First-principles data

KVO2(SO4)·3H2O(001) surface (space group P21, monoclinic), top layer OH, then O | r2SCAN | filled surface states above valence top: 0.35 eV | tensile surface stress averaged over directions: 0.4 N/m
ZnSe0.891S0.109 (space group F-43m), random alloy | HSE06 | calculated band gap with spin-orbit coupling: 2.38 eV | calculated gap bowing: 0.32 eV
cesium manganese ruthenium oxide (CsMnRu2O8) (space group P-1, triclinic) | r2SCAN | net magnetic moment: 0.00 μB/atom
lanthanum nickel tin nitride (LaNiSnN) (space group P4/nmm, tetragonal) | r2SCAN | density of states within about 0.4 eV of the Fermi level: 0.395 states/eV per atom
YScO2Se (space group P21/m, monoclinic), scandium vacancy (V_{Sc}) | r2SCAN with HSE06 band edges | zero phonon line (electron capture at charge -2): 2.40 eV | relaxation energy (electron capture at charge -2): 0.66 eV | mean phonon energy (electron capture at charge -2): 43 meV | lower bound on the Huang Rhys factor (electron capture at charge -2): 15.3 | classical barrier to nonradiative capture (electron capture at charge -2): 1.13 eV | emission peak if radiative (electron capture at charge -2): 1.73 eV
ordered Sr3.5Ca0.5PtO6 (space group R32, rhombohedral) | r2SCAN | distance to the next valence band: 0.05 eV
YPt3Ga3 (space group R-3) | r2SCAN | states at Fermi level with spin-orbit coupling: 0.24 per eV per atom
copper magnesium aluminum sulfide (Cu2MgAlS4) (space group I-42m, tetragonal) | r2SCAN | absorption of a small sphere in water (400 to 700 nm): 2.6 μm²/μm³ | absorption of a small sphere in water (700 to 1350 nm): 14 μm²/μm³
silver copper aluminum oxide (AgCuAl2O4) (space group P-6m2, hexagonal), (0001) plane strained biaxially by -2.4% | r2SCAN (remark: without LO-TO splitting) | highest zone-center phonon frequency: 866 cm-1
Ho-Ti-Ga compound HoTi2Ga4 (space group I4/mmm, tetragonal), (100) surface, top layer 2 Ga, then HoTi2 | r2SCAN (remark: 4f moments left out) | moment within spheres of topmost atoms (Ti): 0.44 μB
magnesium manganese niobium oxide (Mg2MnNb2O8) (space group C2/c, monoclinic) | r2SCAN+U | electron mass (at 9° from the normal to the ab plane): 3.4 m_e | electron mass (at 9° from a): 9.3 m_e
DyH3 (space group P-3c1) | r2SCAN | states at the Fermi level: 0.005 per eV per atom
Ni-Cu-Bi compound NiCuBi2 (space group P-3m1, trigonal) | LDA | density of states within about 0.2 eV of the Fermi level: 0.420 states/eV per atom | mean Fermi velocity: 7.032 10⁵ m/s
Ge2SiS4 (space group P21/c, monoclinic), sulfur interstitial (S_{i}) | HSE06 | transition level above valence band (+2/0): 0.35 eV | transition level below conduction band (+2/0): 2.69 eV | transition level above valence band (0/-2): 2.03 eV | transition level below conduction band (0/-2): 1.01 eV
UBrClF (space group R3m) | r2SCAN+rVV10 | sizes of spin moments (with spin-orbit coupling, U): 2.38 μB
zinc manganese fluoride (ZnMn4F10) (space group R-3m, rhombohedral) | r2SCAN+U | energy above hull: 50 meV/atom | density: 4.66 g/cm³